Simulation summary

Calculations on InGa₃Al₂N₄P₂ (C2, no. 5) with SevenNet-l3i5 (machine-learned potential) yield a cell volume V of 354.0 Å³ and a number of formula units Z of 2.